Formula, Symmetry, Method, Unit cell volume (Z = 1) [Å³], Volume per atom [Å³]
L12 Pt3Fe, Pm-3m, CHGNet 0.3.0 (machine-learned potential), 58.98, 14.75